DFT results

Compound & Symmetry & Functional & Optical index n & Birefringence & observed \\
\hline
epsilon-VO(PO4) & Cc & r2SCAN, of the electrons alone, at long wavelengths & 2.062 & 0.163 & - \\
boron trioxide-I & - & r2SCAN, of the electrons alone, at long wavelengths & 1.641 & 0.018 & refractive index 1.648 (hexagonal, at 589 nm), size of the birefringence 0.033 (hexagonal) \\
ilmenite-type ZnSiO3 & R-3 & r2SCAN, of the electrons alone, at long wavelengths & 1.881 & 0.025 & ZnSiO3 (amorphous): refractive index 1.65 (at 589 nm) \\
molybdenum difluoride dioxide & No. 146 & r2SCAN, of the electrons alone & 1.668 & 0.036 & - \\